| Crystal | Space group | System | Functional | Impurity acceptor level depth, measured from the closest band edge [eV] |
|---|---|---|---|---|
| MgZnSe2 | P-4m2 | Li on Mg's site | derived from HSE06, and from the study of a defect (r2SCAN+rVV10, against HSE06's band edges, with one trapped carrier's self-interaction removed) | 0.61 |